Simulation summary

According to r²SCAN, BaNiScS3 (P-1) has a bulk over shear modulus of 1.68, a longitudinal sound speed of 5.12 km/s, a transverse sound speed of 2.95 km/s, a mean sound speed of 3.28 km/s, a Debye temperature of 347 K and a minimum lattice thermal conductivity of 0.78 W/(m K).

At the r²SCAN level, hexagonal ScMgAg (P$\bar{6}$2m, No. 189) shows a daylight through a 10 nm film of 37 %, a width of hyperbolic range of 0.00 eV and a mean interband ε2 from 800 to 2500 nm of 36.

According to r²SCAN, orthorhombic ordered Sn$_{0.125}$Ge$_{0.125}$Si$_{0.75}$ (Pmm2, No. 25) (at a pressure of 3 GPa) has a computed smallest direct gap of 0.452 eV.

According to r2SCAN0, trigonal Na$_{2}$SO$_{3}$ (P$\bar{3}$, No. 147) has a computed least direct gap of 7.85 eV.

According to r²SCAN, monoclinic ZrCu$_{3}$Ga (P2$_{1}$/m, No. 11) has a colour CIELAB (L*) of 77, a colour CIELAB (a*) of 4, a colour CIELAB (b*) of 4 and a colour CIELAB (C*) of 6.

According to r²SCAN, orthorhombic ordered Si$_{0.5}$Sn$_{0.5}$ (Pnnm, No. 58) has a density of 4.516 g/cm³, a mean distance to the nearest neighbour of 2.469 Å, a lattice constant a of 6.984 Å, a lattice constant b of 7.293 Å, a lattice constant c of 4.239 Å and a mean distance from the Sn site to its first shell of neighbours of 2.601 Å.

According to r²SCAN, rhombohedral Mg$_{2}$ScNbO$_{6}$ (R3, No. 146) (600 K) has a cubic forces at classical thermal displacements percent of harmonic of 21, a four phonon percent of heat carrying phonons scattering of 7 and a tunnelling percent of conductivity of 17.

According to r²SCAN, tetragonal La$_{5}$BiTe$_{4}$ (I4/mmm, No. 139) has an electron phonon coupling lambda of 0.36, a three lowest branches share of lambda of 14 %, a superconducting temperature of 0.00 K, a superconducting temperature anisotropic of 0.10 K, a Sommerfeld coefficient with phonon enhancement of 19 mJ/(K² mol of formula units) and a states of both spins at Fermi level of 0.59 per eV per atom.